Simulation summary

Within DFT-HSE06, Ca3Mn2FeO9 (P3m1, No. 156) (cell parameters taken from Sr3Mn2FeO9) is found to have a calculated band-gap energy of 0.00 eV.
Within DFT-r2SCAN, Ba4Ag2N (I4/mmm) is found to have a nearest-neighbour Ba–N distance of 2.73 angstrom and a nearest-neighbour Ba–Ag distance of 3.40 angstrom.